[r2SCAN with HSE06 band edges] HfAs8O18 (space group C2/c), S on O's site, site 8f at 0.2 0.44 0.56, in the growth that favours it most (remark: further charges may be stable): charge-state +2 formation energy (E_F at the VB maximum) = 1.28 eV, charge-state +1 formation energy (E_F at the VB maximum) = 2.27 eV, charge-state 0 formation energy (E_F at the VB maximum) = 3.38 eV